compound, symmetry, system, functional, "constant-volume heat capacity CV at 298 K (MLIP, harmonic approximation) [J/(mol K)]"
VNa3Se2S2, "Cc, no. 9", -, "a learned potential, harmonic, at constant volume, on a structure that the potential relaxed and DFT didn't", 185.6
RuMgGe, "Pnma, no. 62", element: Ge, "a learned potential, harmonic, at constant volume, on a structure that the potential relaxed and DFT didn't", 69.3